Computed values

With r²SCAN+rVV10, we obtain for triclinic C18H13BF2N2O3 (space group #2) an energy above the convex hull of 272 meV per atom, an atomization energy per atom of 5.34 eV atom⁻¹ and a crystal density of 1.60 g/cm3. Calculations on amorphous Si64B30Ge6 oxide with r²SCAN+rVV10 (remark: a learned potential made the glass; the cells have voids) yield an average B Born effective charge Z* of 2.20 e, an average Ge Born effective charge Z* of 3.20 e, an average O Born effective charge Z* of -1.58 e and an average Si Born effective charge Z* of 3.22 e. Calculations on a (1 0 0) slab of triclinic Sm(NH2SO3)3·H2O (space group #2) (a half-occupied layer of O termination above O, from the bulk band edges) with r²SCAN+rVV10 (remark: 4f levels left out) yield a surface ionisation energy of 8.0 eV. Calculations on tetragonal ZrSc7Sn4 (space group #121) with GGA-PBEsol yield a volume of 23 Å^3/atom. With r²SCAN+rVV10, we obtain for rhombohedral PtSe2 (platinum(IV) selenide) (space group #166) (300 K) a median v_g (heat carriers, lowest-κ direction) of 0.70 km s⁻¹ and a median phonon scattering time for heat-carrying modes in the direction of poorest heat conduction of 67 ps. Calculations on tetragonal Cr5B3 (space group #140) (300 K) with r²SCAN (remark: metallic, and in good metals electrons carry most of the heat; the lattice part leaves out scattering by electrons, so may be too high) yield a κ_L of 53 W/m-K, an isotopically pure lattice thermal conductivity of 58 W/m-K, a lattice thermal conductivity at a grain size of 100 nm of 22 W/m-K, a phonon thermal diffusivity D_ph of 16 mm²/s, a volumetric heat capacity at constant volume of 3.38 MJ/(m³ K) and a C_v-weighted anharmonic phonon linewidth as % of frequency of 0.31. Experimentally, it has a thermal conductivity of 15.8 W/(m K) (293 K). Calculations on triclinic C4H14N2O10Te2V2 (space group #2) with r²SCAN+U+rVV10 yield a V_zz at the N nucleus of 2.05 ×10²¹ V/m², a η of the EFG at N of 0.41, a magnitude of the N quadrupole coupling constant of 1.01 MHz, a highest ν_NQR(N) of 0.865 MHz, a V_zz at the V nucleus of -2.29 ×10²¹ V/m² and a η of the EFG at V of 0.75. Calculations on Cr3RuN (space group Pm-3m) with r²SCAN yield a reflectance dip wavelength of 410 nm and a minimum reflectance of the dip of 50 %. With r²SCAN+rVV10 shifted to the HSE06 gap, we obtain for monoclinic C6H7NO2S (benzenesulfonamide) (space group #7) a direct-transition absorption onset at α = 1 × 10⁴ cm⁻¹ of 4.93 eV, a calculated absorption onset relative to the band gap of 0.01 eV, a direct-transition absorption onset at α = 10 × 10⁴ cm⁻¹ of 5.02 eV, an α at 589 nm (direct transitions only) of 0.00 per μm and a η_max of an ideal 0.5 μm thick solar cell (direct transitions only) of 0.0 %. Calculations on the neutral Sc vacancy in tetragonal Sc2TiRh5B2 (space group #127) (Sc-rich conditions) with r²SCAN yield a formation energy before geometry optimization of 4.17 eV. With r²SCAN, we obtain for beta-tin(II) fluoride a powder SHG coefficient of 0.17 pm/V, a largest nonlinear optical coefficient d with fundamental and second harmonic polarised in the same direction of 0.23 pm/V and a Miller's delta of 0.015 pm/V. With r²SCAN, we obtain for cubic Co25Al4 (space group #217) a V_zz at the Al nucleus of 0.48 ×10²¹ V/m², a η of the EFG at Al of 0.00, a magnitude of the Al quadrupole coupling constant of 1.71 MHz and a highest ν_NQR(Al) of 0.513 MHz. Calculations on electrons in tetragonal SrSe2 (space group #140) with HSE06 with spin–orbit coupling yield a Seebeck coefficient at 900 K and a carrier concentration of 1e+18 cm⁻³ of -741 μV K⁻¹, a Seebeck coefficient at 900 K and a carrier concentration of 1e+19 cm⁻³ of -543 μV K⁻¹, a Seebeck coefficient at 900 K and a carrier concentration of 1e+20 cm⁻³ of -347 μV K⁻¹ and a Seebeck coefficient at 900 K and a carrier concentration of 1e+21 cm⁻³ of -171 μV K⁻¹. Calculations on Cu2Cr3SbSe8 (space group R-3m) with r²SCAN yield an a-axis length of 7.419 Å and a c of 18.58 Å. With r²SCAN, we obtain for monoclinic Ag2PbO2 (silver plumbite) (space group #15) (300 K) a third-order force as a percentage of the second-order force for classical thermal displacements of 23, a 4ph percentage of the scattering rate of heat-carrying modes of 18 and a coherence contribution to lattice thermal conductivity in percent of 7. Calculations on HgGa4As4S (space group R3m) (+2.4% biaxial strain in the (10-10) plane) with HSE yield a c of 51.04 Å, a crystal density of 5.572 g/cm3, an average nearest-neighbour interatomic distance of 2.451 Å, a smallest first-neighbour distance of mercury of 2.594 Å, a largest Hg–ligand distance in the first coordination shell of 2.644 Å and an out-of-plane strain normal to (10-10) of -1.419 %. Calculations on monoclinic Sr4Zn3GaH4 (space group #6) with r²SCAN yield a calculated E_g of 0.0 eV. Calculations on a (10-11) slab of rhombohedral Pt3Te8 (space group #148) (slab: large) with RPBE (remark: relaxed again to a volume 8% larger than its try's) yield a RPBE-calculated hydrogen adsorption energy ΔE_H* of 0.01 eV, a RPBE-calculated oxygen adsorption energy ΔE_O* of 1.75 eV and a DFT-RPBE ΔΔE_ads(H − O) of -1.74 eV. With r²SCAN, we obtain for a (1 1 0) slab of full-Heusler MgPd2Sb (9.1 Å thick film) a surface energy γ of 0.7 J m-2. Calculations on rhombohedral HgInSbSe (space group #160) with GGA-PBEsol yield an elastic stiffness c44 of 15.90 GPa, a Poisson's ratio from the Hill-averaged bulk and shear moduli of 0.327, a polycrystalline P-wave velocity of 3.169 km s⁻¹, a polycrystalline shear wave velocity of 1.607 km s⁻¹ and a Debye temperature (elastic) of 168.9 K. Calculations on hexagonal GaTe (space group P63/mmc) (+1.2% uniaxial strain along [1-100]) with rVV10 yield an electronic density of states near the Fermi level (within about 0.2 eV) of 0.028 states/eV per atom, a strain energy per atom of 0.813 meV per atom and a uniaxial stress (tension positive) of 0.687 GPa. With r²SCAN+rVV10, we obtain for Fm-3m CaSe(100) on Cmc21 Al4CO4(010) a work per unit area to separate the interface into two free surfaces of 0.535 J m-2, a shortest nearest-neighbour distance across the interface of 2.15 Å and an interfacial dipole shift of -0.679 eV. Calculations on orthorhombic NiRh3Zn2 (space group #65) with r²SCAN yield a Ni local moment of 1.19 μB. Calculations on orthorhombic Ca2FeO4 (space group #55) with r²SCAN+U yield an average Bader volume of Ca of 11.3 Å3, an average Bader volume of Fe of 7.5 Å3 and an average Bader volume of O of 13.4 Å3.